When SnTiO4 in I41md is calculated with rigid-ion Morse (force field), the conventional cell volume is 269.4 Å³, the number of atoms in the cell is 24 and the volume per atom is 11.23 Å³.